First-principles data

| formula | space group | theory | remark | result |
|---|---|---|---|---|
| FeCo3Ga2 | P4/mmm | SCAN+rVV10 | - | total magnetic moment 5.84 μB/formula unit |
| strontium rhenium fluoride SrReF$_6$ | Fm$\bar{3}$m | HISS | other calculations of this phase find no net moment | magnetic moment 3.00 μB/formula unit |